Computed values

r2SCAN+rVV10 with HSE06 band edges predicts that a film of LiH(100) on LiF(100) has a valence offset (film less substrate) of 4.89 eV and a conduction offset (film less substrate) of -3.00 eV.
r2SCAN+rVV10 with HSE06 band edges predicts that a film of NiBr$_{2}$(0001) on Si(110), fit 2 has a valence offset (film less substrate) of -1.60 eV and a conduction offset (film less substrate) of 0.564 eV.
r2SCAN+rVV10 with HSE06 band edges gives a film of hexagonal MoS$_{2}$(0001) on PbI$_{2}$(0001) [4H polytype] a valence offset (film less substrate) of 1.02 eV.
r2SCAN+rVV10 with HSE06 band edges predicts that a film of Ba$_{3}$In$_{2}$O$_{6}$(001) on cubic HfO$_{2}$(111) has a valence offset (film less substrate) of -0.14 eV and a conduction offset (film less substrate) of -3.45 eV.
r2SCAN+rVV10 with HSE06 band edges gives a film of AgAlSe$_{2}$(101) on KMgF$_{3}$(110) a valence offset (film less substrate) of 5.25 eV and a conduction offset (film less substrate) of -2.24 eV.
r2SCAN+rVV10 with HSE06 band edges gives a film of CaO(100) on Ca$_{3}$SnO(100) a valence offset (film less substrate) of -4.52 eV and a conduction offset (film less substrate) of 0.550 eV.
r2SCAN+rVV10 with HSE06 band edges gives a film of BP(110) on AlP(110) a valence offset (film less substrate) of 1.21 eV and a conduction offset (film less substrate) of 0.90 eV.
r2SCAN+rVV10 with HSE06 band edges gives a film of NaHoS$_{2}$(10$\bar{1}$4) on c-BN(100) (remark: 4f levels left out) a valence offset (film less substrate) of -0.37 eV and a conduction offset (film less substrate) of -3.05 eV.